MgAcGeBr (R-3m) by r²SCAN+rVV10 => electron effective mass in the ab plane 0.51 mₑ, c-axis electron effective mass 0.70 mₑ
orthorhombic magnesium germanium nitride by r2SCAN => r2SCAN-BTE κl ∥ a at room temperature 62.58 W/m-K, κL along b at room temperature (r2SCAN, phonon BTE) 66.05 W/m-K, lattice contribution to the c-axis thermal conductivity at room temperature from Boltzmann transport theory at the r2SCAN level 67.57 W/m-K, phonon mean free path at 50% cumulative lattice thermal conductivity at room temperature (BTE, r2SCAN) 279.9 nm, isotope-pure κph at room temperature, averaged over directions (BTE, r2SCAN) 72.27 W/m-K, proportion of heat-carrying phonon scattering due to four-phonon interactions in an r2SCAN BTE calculation at room temperature 2.0 %
tungstenite (tungsten disulfide) (P6_3/mmc), complex formed by a rhenium atom occupying a tungsten lattice site and the sulfur vacancy by r2SCAN => E_rel (lowest found at r = 3.96 Å, q = +1, zero at the nearest pair) 0.12 eV, E_rel (lowest found at r = 4.6 Å, q = +1, zero at the nearest pair) 0.09 eV, E_rel (lowest found at r = 5.06 Å, q = +1, zero at the nearest pair) 0.07 eV
Ac2Be2O5 (C2/c) by r2SCAN => formation energy per atom -3.33 eV/atom
Ca2La2Ru (P2/m) by MS-PBEl => near-Fermi-level density of states (DOS, window half-width ≈ 0.4 eV) 0.930 states/eV per atom
Ca2ZnN2 (I4/mmm), at 600 K by r2SCAN => cubic force at classical thermal amplitudes (% of harmonic) 24, four-phonon percentage of the total scattering rate of heat-carrying phonons 12, percentage of κ_lat carried by phonon coherences 5
HfMg2B6 (P6/mmm) by r²SCAN+rVV10 => D_calc 5.54 g/cm³, ΔE vs. competing phases 25 meV per atom, cohesive energy (E_coh) 5.81 eV/atom, Fermi-level density of states 0.18 per eV per atom
BaMn(PO4)2 (C2/m), at 300 K by r²SCAN+U => a-axis κph within one 100 nm crystallite 2.5 W/m-K, b-axis lattice thermal conductivity of a single 100 nm grain 4.2 W/m-K, phonon thermal conductivity in the c direction inside one 100 nm grain 1.5 W/m-K